With DFT-r2SCAN, we obtain for Al2PtCe(010) surface (#63) (top layer Ce, then 2 Al) a shift of the outer Ce atoms toward the vacuum, relative to the slab midplane of -0.21 Å.
With r2SCAN+rVV10, we obtain for SrCaMgP2 (Cmc21) (at 600 K) a cutoff frequency for 50% of the phonon heat transport in 100 nm grains of 62 cm-1 and a cutoff frequency for 90% of the phonon heat transport in 100 nm grains of 215 cm-1.
Calculations on hexagonal yttrium disilicide (under +3.6% shear between [0001] and [1-100]) with vdW-DF-cx yield a lowest zone-centre optic mode frequency (negative when imaginary) of 126.2 cm-1.
Calculations on D019 Ir3W with vdW-DF2 yield a density of states within about 0.2 eV of the Fermi energy of 0.560 states/eV per atom.